First-principles data

Y4GaCTe [Cmcm] was studied in r²SCAN, where its permittivity at 633 nm (ε1) equals 0.69 and its permittivity at 633 nm (ε2) equals 15.